Calculated properties

Gd₃Ni₂ (C2/m, monoclinic) | r2SCAN meta-GGA | ΔE_hull 0.0 meV/atom | energy of cohesion 4.53 eV atom⁻¹ | Fermi-level density of states 0.84 per eV per atom | unrenormalized Sommerfeld coefficient γ_0 9.85 mJ/(mol K²) | calculated density 8.49 g/cm³
Ba₄Mn₃O₁₂Y (R3̄m, rhombohedral) | r2SCAN meta-GGA | ΔE_hull 21 meV/atom | energy of cohesion 5.56 eV atom⁻¹ | Fermi-level density of states 0.30 per eV per atom | unrenormalized Sommerfeld coefficient γ_0 14.0 mJ/(mol K²) | calculated density 6.00 g/cm³